{"compound": "SiO2", "space_group": "P-1, triclinic", "method": "r2SCAN meta-GGA", "closest Si–O contact distance [Å]": 1.61}
{"compound": "Y8As3S4", "space_group": "C2/m", "method": "r2SCAN meta-GGA", "elastic stiffness constant C44 [GPa]": 41.2, "elastic stiffness constant C55 [GPa]": 39.8, "elastic stiffness constant C66 [GPa]": 38.0, "elastic stiffness constant C15 [GPa]": -0.1, "elastic stiffness constant C25 [GPa]": 0.8, "elastic stiffness constant C35 [GPa]": 0.2}
{"compound": "Sc3ZrBi4", "space_group": "Cmmm", "method": "r2SCAN+rVV10", "N(EF) [per eV per atom]": 0.36}
{"compound": "C36 MgZn2", "space_group": "P63/mmc, hexagonal", "method": "r2SCAN meta-GGA", "heat of formation [eV/atom]": -0.16, "observed": "MgZn2 (ε): formation enthalpy -32.7 kJ/mol, or -0.113 eV/atom"}